Q: What does PBEsol give for LiCu3 in Pm-3m?
A: The B_0 is 109 GPa.

Q: What does HSE06 give for Mg2GeO4 in Fd-3m?
A: The computed direct gap E_g^dir is 5.25 eV, the density is 4.39 g/cm3 and the energy above the convex hull of competing phases is -14 meV per atom.
In experiments on Mg2GeO4 (Fd-3m), the density is 4.38 g/cm³ (spinel). In experiments on Mg2GeO4 (spinel, Fd-3m), the optical gap is 5.1 eV (film, spectroscopic ellipsometry).

Task: estimate the r2SCAN result for Mn4Fe5Co in P4mm.
Answer: maximum local moment m_max 3.71 μB, J_s 0.00 T and Fermi-level spin polarization magnitude 0.0 %

Q: What does PBE give for Na2CO3 in C2/m (-1.5% equibiaxial strain in (001)) (remark: doubtful)?
A: The harmonic mean of the directional hole effective masses is 2.906 mₑ.

Q: What does r2SCAN give for the Sr-Ac-Tl compound SrAcTl2 in Amm2?
A: The logarithmic moment ω_log of the Eliashberg spectral function at the r2SCAN level is 5.9 meV, the clean-limit London penetration depth (r2SCAN) is 92 nm, the clean-limit coherence length (r2SCAN) is 586 nm and the λ⟨ω²⟩ (r2SCAN) is 27 meV².

Task: estimate the r2SCAN+rVV10 result for RbAl3TeO8 in R-3m.
Answer: E_f -2.4 eV per atom

Q: What does PBE give for tetragonal PbTiO3 in P4mm (at 4 GPa)?
A: The computed E_g^dir is 2.233 eV.

Q: What does PBE+D3(BJ) give for a 2D sheet of Al2TeSe (parallel-stacked bilayer, Se on top of Al)?
A: The interlayer binding energy E_b of the two sheets is 0.278 J m⁻².

Q: What does r2SCAN+rVV10 give for Zn2NCl in Pna21?
A: The density is 4.57 g/cm3, the energy above the convex hull of competing phases is -100 meV per atom and the cohesion energy is 3.05 eV per atom.

Q: What does r2SCAN give for gallium indium nitride (GaInN2) in R-3m?
A: The harmonic mean of the directional hole effective masses is 0.607 mₑ.

Q: What does rev-vdW-DF2 give for marcasite-type OsSb2?
A: The density is 11.00 g/cm3.
In experiments on it, the density is 11.31 g/cm³ (loellingite).

Q: What does r2SCAN give for TiSiO4 in I-4?
A: The static k value is 5.
Experiment gives Ti0.5Si0.5O2 (alloy) a static permittivity of 23 (sol-gel film calcined at 600 C, 0.5 kHz to 13 MHz, approximate).

Q: What does rev-vdW-DF2 give for InIBr2Cl2 in C2/m?
A: The volume per atom is 32 Å³/atom.

Q: What does PBEsol give for lutetium hafnium niobium oxide (Lu3Hf4Nb3O20) in P-1?
A: The computed direct gap E_g^dir is 3.51 eV.

Task: estimate the HSE06 result for cerium tantalum oxide (CeTaO4) in Cmc2_1.
Answer: computed direct gap E_g^dir 2.98 eV

Task: estimate the SevenNet-0 (machine-learned potential) result for C15 LaPt2.
Answer: E_f -1.1 eV per atom